[TPSS] Al5Ni4Ti (space group P4/mmm, tetragonal): cell volume V (Z = 1) = 126.3 Å³, volume per atom = 12.63 Å³
[DFT (PBEsol)] C5Mo6 (space group C2/m, monoclinic): unit cell volume (22 atoms) = 242.8 Å³